Simulation summary

PBEsol+DMFT at 600 K with a fixed double counting gives MnCuCl4 (space group P21/c) (double counting: fixed, kelvin: 600) a relative DMFT spectral weight of the magnetic ions at the poorer gap edge (taken as 0 for no gap or a gap set by a wide band) of 17 %. PBEsol+DMFT at 1200 K with a fixed double counting gives Fe5Zr (space group F-43m) (double counting: fixed, kelvin: 1200) a relative DMFT spectral weight of the magnetic ions at the poorer gap edge (taken as 0 for no gap or a gap set by a wide band) of 0.0 %. PBEsol+DMFT at 600 K predicts that cubic perovskite PdRbF3 (double counting: following, kelvin: 600) has a relative DMFT spectral weight of the magnetic ions at the poorer gap edge (taken as 0 for no gap or a gap set by a wide band) of 79 %. PBEsol+DMFT at 600 K with a fixed double counting predicts that Ni13In9 (space group C2/m) has a relative DMFT spectral weight of the magnetic ions at the poorer gap edge (taken as 0 for no gap or a gap set by a wide band) of 0.0 %. PBEsol+DMFT at 600 K with a fixed double counting gives MnCa2Ge2 (space group Cmcm) (double counting: fixed, kelvin: 600) a relative DMFT spectral weight of the magnetic ions at the poorer gap edge (taken as 0 for no gap or a gap set by a wide band) of 0.0 %. PBEsol+DMFT at 600 K predicts that ordered Na0.5Li0.5FeO2 (space group Imma) (double counting: following, kelvin: 600) has a relative DMFT spectral weight of the magnetic ions at the poorer gap edge (taken as 0 for no gap or a gap set by a wide band) of 39 %. PBEsol+DMFT at 600 K with U = 8.7 eV and a fixed double counting predicts that Zr4NiS8 (space group P3m1) (u: 8.7, double counting: fixed, kelvin: 600) has a relative DMFT spectral weight of the magnetic ions at the poorer gap edge (taken as 0 for no gap or a gap set by a wide band) of 0.0 %. PBEsol+DMFT at 600 K with a fixed double counting predicts that HfZrCo2 (space group Fm-3m) (double counting: fixed, kelvin: 600) has a relative DMFT spectral weight of the magnetic ions at the poorer gap edge (taken as 0 for no gap or a gap set by a wide band) of 0.0 %.